Simulation summary

Crystal & Symmetry & Theory & Result \\
\hline
LaAlGe (lanthanum aluminum germanide) & No. 109 & PBEsol & volume of the conventional unit cell 273.8 Å³; number of atoms in the cell 12; volume per atom 22.82 Å³ \\
Au1 Cs1 H3 & No. 136 & r2SCAN+rVV10 & volume of the conventional unit cell (20 atoms) 354.6 Å³ \\